{"compound": "Ag₅AsSe₆", "space_group": "#12", "method": "r2SCAN", "resistivity × MFP, worst axis [×10⁻¹⁶ Ω m²]": 21.2}
{"compound": "HfMnRh2", "space_group": "P4/mmm", "method": "r2SCAN", "resistivity × MFP, worst axis [×10⁻¹⁶ Ω m²]": 30.9, "charge-current spin polarization P_j [%]": -37}